Simulation summary

WMoRu6 [P-3m1] by r²SCAN -> unit cell volume 224.1 Å³, number of formula units Z 2, volume per atom 14.01 Å³
Y5Bi3 [Pnma] by r²SCAN -> unit cell volume (32 atoms) 949.1 Å³, volume per atom 29.66 Å³
antiperovskite Fe3RhN by GGA-PBE -> unit cell volume (Z = 1) 56.50 Å³, volume per atom 11.30 Å³
infinite-layer BaCuO2 by r²SCAN -> unit cell volume (4 atoms) 60.27 Å³, volume per atom 15.07 Å³
CsRb2Cr3Se6 [Cm] by r²SCAN -> unit cell volume 610.3 Å³, number of formula units Z 2
CrBO3 [Pnma] by r²SCAN+U -> unit cell volume 179.2 Å³, number of formula units Z 4
Ti3Ta3B4 [Amm2] by r²SCAN -> unit cell volume (Z = 2) 241.0 Å³
Mo3Ru3H5 [P3m1] by r²SCAN -> unit cell volume (11 atoms) 96.47 Å³, volume per atom 8.770 Å³